crystal & symmetry & theory & result \\
\hline
laurionite (HPbOCl) & - & rev-vdW-DF2 & volume of the unit cell 278.1 Å³; number of formula units Z 4 \\
ordered Cd$_{0.5}$Hg$_{0.5}$Se & P$\bar{4}$m2, #115 & PET-OMat-S (machine-learned potential) & volume of the unit cell (4 atoms) 121.5 Å³ \\
Pt1 Te1 & R$\bar{3}$m, #166 & rVV10 & volume of the unit cell (hexagonal axes, 12 atoms) 295.2 Å³ \\
CsAsCl4 & Pbcm & r2SCAN & volume of the unit cell (Z = 4) 815.5 Å³; volume per atom 33.98 Å³ \\
CsAuF4 & P4/mmm & SG4 & volume of the unit cell 119.3 Å³; number of atoms in the cell 6 \\
I4 Na1 U1 & C2/m, #12 & r2SCAN+rVV10 & volume of the unit cell 496.6 Å³; number of formula units Z 2; volume per atom 41.38 Å³ \\
zinc-blende CdTe & F-43m & r2SCAN & volume of the unit cell 281.5 Å³; number of atoms in the cell 8; volume per atom 35.19 Å³ \\
2H-zinc sulfide & - & r2SCAN & volume of the unit cell (4 atoms) 78.36 Å³ \\
ordered Cs$_{1.5}$Na$_{1.5}$Bi & P3m1, #156 & PET-OMAD-S (machine-learned potential) & volume of the unit cell (8 atoms) 349.0 Å³ \\
Ag3 Ir2 Sc3 & P$\bar{6}$2m, #189 & r2SCAN+SOC & volume of the unit cell (8 atoms) 146.7 Å³ \\
Ge1 Na2 Pd1 & P6$_3$/mmc, #194 & r2SCAN & volume of the unit cell 173.3 Å³; number of formula units Z 2 \\
In1 Sc1 Te2 & R$\bar{3}$m, #166 & r2SCAN & volume of the unit cell (hexagonal axes) 370.0 Å³; number of formula units Z 3 \\